Computed values

Formula & Space group & Method & Remark & Result \\
\hline
La3CdCl3 & Pm-3m, no. 221 & r2SCAN+rVV10 & - & net magnetic moment 0.00 μB/formula unit \\
Ti6Zn2CN & Fm-3m, no. 225 & DFT (r2SCAN) & - & total magnetic moment 0.55 μB per formula unit \\
FeSi & C2/m & DFT-PBE & - & total spin moment 1.08 μB/formula unit \\
AcRuGe3 & Pm-3n, no. 223 & DFT (r2SCAN) & - & magnetic moment per formula unit 0.00 μB \\
EuIr6Ge4 & P-6m2, no. 187 & PBE+U & another spin order may be lower & net moment 6.95 μB/formula unit \\
PbZn6Pd7F42 & R-3 & DFT-PBEsol & - & total spin moment per formula unit 0.00 μB \\
Sn2Ge & Cc, no. 9 & DFT (r2SCAN) & - & magnetic moment per formula unit 0.00 μB \\
HgZn2Te3 & Cc, no. 9 & r2SCAN+rVV10 & - & net moment 0.00 μB/formula unit \\
Ag3CeBi2 & P-3m1, no. 164 & DFT-PBEsol & another spin order may be lower & total spin moment per formula unit 0.95 μB \\
CsTaS3 & Cmc2_1, no. 36 & r2SCAN+rVV10 & - & net magnetic moment 0.00 μB/formula unit \\
V2AlZn5 & C222 & PBEsol+SOC & another spin order may be lower & magnetic moment 4.47 μB/formula unit \\
titanium oxyfluoride & P6mm, no. 183 & r2SCAN+U & - & magnetic moment 0.00 μB per formula unit \\
chalcopyrite ZnGeSb2 & I-42d, no. 122 & hybrid DFT (HSE06) & - & magnetic moment per formula unit 0.00 μB \\
Ba2InO3Cl & P4/nmm, no. 129 & DFT (r2SCAN) & - & magnetic moment 0.00 μB/formula unit \\
VSi2O6 & P-1, no. 2 & r2SCAN+U & the magnetic order is undecided & total spin moment 1.00 μB/formula unit \\
Lu5Ir3 & P6_3/mcm, no. 193 & DFT (r2SCAN) & - & magnetic moment per formula unit 0.00 μB \\
CdI & P-3m1 & r2SCAN+rVV10 & - & magnetic moment 0.00 μB per formula unit \\
Ti3Ta2N4 & P-3m1 & DFT (r2SCAN) & - & magnetic moment 0.00 μB per formula unit \\
ZnVO3 & C2/c, no. 15 & r2SCAN+U & the magnetic order is undecided & total spin moment 1.0 μB/formula unit \\
Y5Si4 & Cmce, no. 64 & DFT (r2SCAN) & the magnetic order is undecided & net moment 0.54 μB per formula unit \\
CoPdP & P4/nmm & DFT (r2SCAN) & - & total magnetic moment per formula unit 0.00 μB \\
inverse spinel ferroferric oxide & - & DFT (LDA) & not the ground state & magnetic moment 13.89 μB per formula unit \\
BaCoPd4 & P-6m2, no. 187 & DFT-PBEsol & - & total magnetic moment 0.00 μB/formula unit \\
Mg3Te2Se & Cc, no. 9 & HSEsol & - & net moment 0.00 μB/formula unit \\
HoPd2Cu2In & P-4m2, no. 115 & DFT (r2SCAN) & 4f moments left out & net magnetic moment 0.00 μB per formula unit \\
RbTaN2 & R-3m, no. 166 & DFT-PBE & - & magnetic moment 0.00 μB/formula unit \\
Ba3BiFe2O9 & P-3m1, no. 164 & r2SCAN+U & - & magnetic moment 0.00 μB/formula unit \\
Ni4SnSiO8 & F-43m, no. 216 & AM05+SOC & another spin order may be lower & total magnetic moment 7.99 μB per formula unit \\
Ca2Ga2SiO6(OH)2 & I-42m & r2SCAN+rVV10 & - & magnetic moment 0.00 μB per formula unit \\
MnFe4Co6Ge & Imm2, no. 44 & DFT-PBEsol & another spin order may be lower & net magnetic moment 23.33 μB/formula unit \\
YFeAl11 & C2/m, no. 12 & DFT (r2SCAN) & - & magnetic moment 0.00 μB/formula unit \\
GdCuS2 & P2_1/c, no. 14 & hybrid DFT (HSE06) & the magnetic order is undecided & total spin moment 0.00 μB/formula unit \\